First-principles data

CaZrH6 [Fm-3m] | r2SCAN meta-GGA | unit cell volume: 573.7 Å³ | number of atoms in the cell: 32 | volume per atom: 17.93 Å³
Sc3Pt2In [P4/mmm] | PET-OMat-S (machine-learned potential) | unit cell volume (6 atoms): 117.9 Å³ | volume per atom: 19.66 Å³